With r2SCAN, we obtain for the (001) Ni5GeP surface in P4/mmm, No. 123 (nonmagnetic calculation) a work function of 5.44 eV.

With AM05, we obtain for NbPd2Al in P4/mmm, No. 123 a lowest optical phonon at the zone centre (negative if imaginary) of 119.0 cm⁻¹.